* Ta₂ZrAsP₂ [Amm2]: DFT (PBEsol) minimum optical phonon frequency ω_min at the Γ point (imaginary modes negative) 112.1 cm⁻¹, e-ph coupling constant 0.494, average distance an electron travels between collisions at 300 K 3.003 nm
* Be2Zn2SeS3 [Cm]: hybrid DFT (HSE06) calculated E_gap 3.92 eV
* V₆MoSe₁₄ [R3]: r²SCAN+D4 volume per atom 20.7 Å³ per atom
* Ba4CaTa3O12 [Im-3m]: DFT (r2SCAN) reflectance at a wavelength of 450 nm 12 %, reflectance at a wavelength of 550 nm 9 %, reflectance at a wavelength of 633 nm 7 %, reflectance at a wavelength of 650 nm 8 %
* CdS (cadmium sulphide) [P4₂/mnm], (001) surface plane, 10.4 Å slab: PET-MAD-S 1.6 (machine-learned potential) specific surface energy 0.52 J/m^2
* LiBrO₄·3H₂O [P6₃mc]: hybrid DFT (HSE06) calculated E_gap 5.60 eV
* layered LiRhO₂, conduction electrons: r²SCAN+SOC (S²σ/τ)_max at T = 300 K 28 ×10¹⁰ W/(m K² s), (S²σ/τ)_max at T = 600 K 66 ×10¹⁰ W/(m K² s), (S²σ/τ)_max at T = 900 K 90 ×10¹⁰ W/(m K² s)
* ilmenite-type LN: hybrid DFT (HSE06) minimum optical phonon frequency ω_min at the Γ point (imaginary modes negative) 170.6 cm⁻¹
* CoVSe₄ [Cm]: r²SCAN+rVV10 solar-weighted absorptance of an optically thick sample 57 %, T_lum (film thickness 10 nm) 27 %, energy width ΔE of the hyperbolic window 0.00 eV, average interband ε₂ between 800 and 2500 nm 13
* Ca₂RhZn₃Ge₄ [P-4m2]: DFT (r2SCAN) average Bader volume of Ca 14.2 Å^3, average Bader volume of Rh 21.5 Å^3, average Bader volume of Zn 16.4 Å^3, average Bader volume of Ge 22.0 Å^3
* La₁₀Sn₃Ge₃ [P-62m]: DFT (r2SCAN) density of states at the Fermi level 0.68 per eV per atom
* LuTaO₄ (lutetium tantalate) [I4₁/a], point defect Ta_{Lu}, growth conditions giving the lowest defect formation energy: r²SCAN with HSE06 band edges (remark: further charges may be stable) formation energy (charge +2, Fermi level at VBM) -7.39 eV, formation energy (charge +1, Fermi level at VBM) -2.96 eV, formation energy (charge 0, Fermi level at VBM) 2.09 eV
* Tb₃ONSe₂ [C2/m]: DFT (r2SCAN) electric field gradient Vzz at O -1.66 ×10²¹ V/m², EFG asymmetry parameter η at the O site 0.78, abs(CQ) for O 1.03 MHz, highest pure quadrupole resonance frequency of oxygen 0.282 MHz, electric field gradient Vzz at N -1.74 ×10²¹ V/m², EFG asymmetry parameter η at the N site 0.17
* PtSn₂Nb₂S₁₀ [Cm], atomically thin sheet, layer number N = 1: r²SCAN+rVV10 cleavage energy Ecl 0.29 J/m^2
* Pd₂In [C2/m]: DFT (r2SCAN) calculated E_gap 0.00 eV
* Cd₂Zn₂Te₃Se [C2], (11-1) surface plane, terminated by Se over CdZn, from the bulk band edges: r²SCAN+rVV10 surface ionization potential 5.50 eV